DFT results

Na3InS3 (space group C2/c) was studied in HSE06 hybrid DFT, where its theoretical energy gap equals 3.36 eV.

gamma-Mg₂GeO₄ (pressure: 6 GPa) was studied in DFT (PBEsol), where its theoretical energy gap equals 3.47 eV. When Mg2GeO4 (spinel, Fd-3m) is measured, the optical gap is 5.1 eV (film, spectroscopic ellipsometry).

Within DFT (PBEsol), NaAlSiO₄ (space group C2) is found to have a theoretical energy gap of 4.09 eV.

Within HSE06 hybrid DFT, Cs2CeScSe4 (space group P-3m1) is found to have a theoretical energy gap of 2.48 eV.

Hf₂CSe MAX phase ((0001) biaxial strain, ε_∥ = +2.4%, ε_⊥ = 0) was studied in HSE06 hybrid DFT, where its theoretical energy gap equals 0.00 eV.

Within HSE06 hybrid DFT, Gd₃CoAlS₇ (space group P6₃) is found to have a theoretical energy gap of 2.28 eV.

Within HSE06 hybrid DFT, K₂AgCdBr₅ (space group Cmc2₁) is found to have a theoretical energy gap of 3.42 eV.

ε-Zn(OH)₂ was studied in GW (G0W0 from r²SCAN), where its theoretical energy gap equals 6.17 eV.

a (110)-oriented BiF₃ surface (space group Cmcm) (13.7 Å thick film) was studied in r²SCAN+D4+SOC, where its theoretical energy gap equals 4.54 eV.

RbNiBr3 (space group P63/mmc) was studied in HSEsol (remark: not the ground state), where its theoretical energy gap equals 3.17 eV.

PdSb2O6 (space group P42/mnm) was studied in r2SCAN meta-GGA, where its theoretical energy gap equals 0.09 eV.

Sr₅Sb₃ (space group P6₃/mcm) was studied in r2SCAN meta-GGA, where its theoretical energy gap equals 0.00 eV.

Within r2SCAN meta-GGA, Cu3Ag2Au3 (space group Immm) is found to have a theoretical energy gap of 0.00 eV.

Within DFT (PBEsol), a slab model of the (110) surface of MnFe₂PdNi₂ (~7 Å thick, outermost Mn replaced by Re) is found to have a theoretical energy gap of 0.00 eV.

Pb₂Zr₃O₈ (space group C2/m) ((010) biaxial strain, ε_∥ = +1.5%, ε_⊥ = 0) was studied in MN12-SX, where its theoretical energy gap equals 4.36 eV.

OF₂ (space group Pnma) (pressure: 2 GPa) was studied in r²SCAN+D3(BJ), where its theoretical energy gap equals 2.95 eV.